First-principles data

With r2SCAN meta-GGA, we obtain for titanium manganese silicide (Ti₂Mn₃Si) (P6₃/mmc, hexagonal) a density ρ of 5.92 g/cm³, a cohesive energy (E_coh) of 4.33 eV per atom and a N(EF) of 0.60 per eV per atom.
With r²SCAN shifted to the HSE06 gap, we obtain for strontium europium protactinium oxide (Sr₂EuPaO₆) (C2/m, monoclinic) a static refractive index n(0) of 1.87, a high-frequency dielectric constant of 3.51, a real refractive index (589 nm) of 1.91, a long-wavelength Δn of 0.046, a birefringence (λ = 589 nm) of 0.055 and a constringence of 34.
Calculations on In₄HgP₄S (Cm, monoclinic) with r²SCAN+rVV10 yield a ΔEf of -0.34 eV per atom.
Calculations on the Ca_Y defect (5-fold site) in yttrium cobalt silicide (Y₅Co₂Si) (Fmmm, orthorhombic) (on 1 of 20 sublattice sites) with HSEsol yield a mean density of states in a window of roughly ±0.4 eV centred on EF of 0.658 states/eV per atom.